Calculated properties

DFT (r2SCAN) predicts that SrCaAu2In4 (space group Amm2, no. 38) has a position of the reflectivity dip of 660 nm and a reflectance at the local minimum of the reflection spectrum of 56 %.
DFT (r2SCAN) gives TiAs2 (space group C2/m, no. 12) a position of the reflectivity dip of 600 nm and a reflectance at the local minimum of the reflection spectrum of 50 %.
DFT (r2SCAN) gives MgRh2Ga3 (space group Cmmm) a position of the reflectivity dip of 460 nm and a reflectance at the local minimum of the reflection spectrum of 29 %.
r²SCAN+rVV10 predicts that SrCaRhZn (space group R3m, no. 160) has a position of the reflectivity dip of 490 nm and a reflectance at the local minimum of the reflection spectrum of 44 %.
r²SCAN+rVV10 gives InBi (space group P4/nmm) a position of the reflectivity dip of 410 nm and a reflectance at the local minimum of the reflection spectrum of 54 %.
DFT (r2SCAN) predicts that Ba2MgAu3Zn4 (space group P-4m2, no. 115) has a position of the reflectivity dip of 490 nm and a reflectance at the local minimum of the reflection spectrum of 55 %.
DFT (r2SCAN) gives CeNi2Si2 (space group I4/mmm, no. 139) a position of the reflectivity dip of 460 nm and a reflectance at the local minimum of the reflection spectrum of 34 %.
DFT (r2SCAN) predicts that VFe6Al (space group P4/mmm) has a position of the reflectivity dip of 620 nm and a reflectance at the local minimum of the reflection spectrum of 53 %.
DFT (r2SCAN) gives CaHfCu2 (space group P4/mmm) a position of the reflectivity dip of 430 nm and a reflectance at the local minimum of the reflection spectrum of 33 %.
DFT (r2SCAN) predicts that ordered Ba0.5Sr0.5Si (space group Pmc2_1, no. 26) has a position of the reflectivity dip of 540 nm and a reflectance at the local minimum of the reflection spectrum of 32 %.
DFT (r2SCAN) predicts that VCrMn2 (space group P4/mmm, no. 123) has a position of the reflectivity dip of 480 nm and a reflectance at the local minimum of the reflection spectrum of 43 %.
r²SCAN+rVV10 gives La6IrSe3S2 (space group C2/m, no. 12) a position of the reflectivity dip of 580 nm and a reflectance at the local minimum of the reflection spectrum of 13 %.
DFT (r2SCAN) gives Li4BaAg2 (space group P42/mnm) a position of the reflectivity dip of 410 nm and a reflectance at the local minimum of the reflection spectrum of 45 %.
DFT (r2SCAN) predicts that Hg (space group Cmmm, no. 65) has a position of the reflectivity dip of 690 nm and a reflectance at the local minimum of the reflection spectrum of 27 %.
DFT (r2SCAN) predicts that MgPt12B4 (space group Im-3, no. 204) has a position of the reflectivity dip of 440 nm and a reflectance at the local minimum of the reflection spectrum of 44 %.
DFT (r2SCAN) gives CaNb2Ru3 (space group P4/mmm) a position of the reflectivity dip of 500 nm and a reflectance at the local minimum of the reflection spectrum of 54 %.
DFT (r2SCAN) predicts that TaNi4Cu (space group F-43m, no. 216) has a position of the reflectivity dip of 480 nm and a reflectance at the local minimum of the reflection spectrum of 51 %.
DFT (r2SCAN) gives CaMgAl3 (space group I-4m2, no. 119) a position of the reflectivity dip of 520 nm and a reflectance at the local minimum of the reflection spectrum of 56 %.
DFT (r2SCAN) gives Hf2RhAu (space group P4/mmm) a position of the reflectivity dip of 440 nm and a reflectance at the local minimum of the reflection spectrum of 27 %.
DFT (r2SCAN) predicts that BaSrCa2Pd (space group P4/mmm, no. 123) has a position of the reflectivity dip of 410 nm and a reflectance at the local minimum of the reflection spectrum of 36 %.
r²SCAN+rVV10 predicts that Sr3Ag2Bi4 (space group C2/m, no. 12) has a position of the reflectivity dip of 610 nm and a reflectance at the local minimum of the reflection spectrum of 40 %.
DFT (r2SCAN) gives LaYNiCu (space group F-43m, no. 216) a position of the reflectivity dip of 460 nm and a reflectance at the local minimum of the reflection spectrum of 38 %.
DFT (r2SCAN) gives CaIrSn (space group P4/nmm) a position of the reflectivity dip of 440 nm and a reflectance at the local minimum of the reflection spectrum of 38 %.
DFT (r2SCAN) gives TaNi4Ag (space group F-43m, no. 216) a position of the reflectivity dip of 520 nm and a reflectance at the local minimum of the reflection spectrum of 51 %.
DFT (r2SCAN) predicts that Ti2PdC (space group R-3m, no. 166) has a position of the reflectivity dip of 580 nm and a reflectance at the local minimum of the reflection spectrum of 42 %.
DFT (r2SCAN) predicts that LaZn2Ga2 (space group I4/mmm, no. 139) has a position of the reflectivity dip of 510 nm and a reflectance at the local minimum of the reflection spectrum of 55 %.
DFT (r2SCAN) gives Ti3Rh2Cu (space group Cmmm, no. 65) a position of the reflectivity dip of 510 nm and a reflectance at the local minimum of the reflection spectrum of 38 %.
r²SCAN+rVV10 gives Ba3SbO (space group Pm-3m, no. 221) a position of the reflectivity dip of 740 nm and a reflectance at the local minimum of the reflection spectrum of 6 %.
DFT (r2SCAN) gives Sr3NiGa10 (space group Pmmm, no. 47) a position of the reflectivity dip of 480 nm and a reflectance at the local minimum of the reflection spectrum of 50 %.
DFT (r2SCAN) gives V4GaC2S (space group P-6m2) a position of the reflectivity dip of 660 nm and a reflectance at the local minimum of the reflection spectrum of 48 %.
DFT (r2SCAN) gives Ti4Ta2WMo2 (space group P-1, no. 2) a position of the reflectivity dip of 470 nm and a reflectance at the local minimum of the reflection spectrum of 49 %.
DFT (r2SCAN) predicts that Li3Pt2Si (space group I4_1/amd, no. 141) has a position of the reflectivity dip of 480 nm and a reflectance at the local minimum of the reflection spectrum of 46 %.